First-principles data

Calculations on intermetallic ZnNi5 (space group P-62m) with PBEsol+DMFT yield a Sommerfeld parameter γ of 76.68 mJ/(mol K²).
With PBEsol+DMFT, we obtain for Ti2VS3Se3 (space group Cm) a Sommerfeld parameter γ of 37.179 mJ/(mol K²).